We ran DFT (r2SCAN) on Zr3ReN6 (Cmc21) and found that its cell volume V (Z = 4) is 496.8 Å³.

When YZrNi4Al2 (P-6m2, #187) is calculated with BLYP, the cell volume V (8 atoms) is 130.4 Å³ and the volume per atom is 16.30 Å³.

When TaNb4P5 (P-6m2, #187) is calculated with PET-OMat-S (machine-learned potential), the cell volume V (10 atoms) is 161.5 Å³ and the volume per atom is 16.15 Å³.

When Ni5Pt2Cu2 (C2/m) is calculated with DFT (r2SCAN), the cell volume V is 214.9 Å³ and the number of atoms in the cell is 18.

We ran hybrid DFT (HSE06) on TaNi3 (Pm-3n, #223) and found that its cell volume V is 97.54 Å³, its number of atoms in the cell is 8 and its volume per atom is 12.19 Å³.

When Sn5Se6 (C2/m, #12) is calculated with MACE-MPA-0 (machine-learned potential), the cell volume V (22 atoms) is 617.7 Å³.

When rutile ruthenium(IV) oxide is calculated with GAM, the cell volume V is 65.33 Å³ and the number of atoms in the cell is 6.

We ran r²SCAN+U on LiPuVF6 (P-31c) and found that its cell volume V is 241.7 Å³ and its number of atoms in the cell is 18.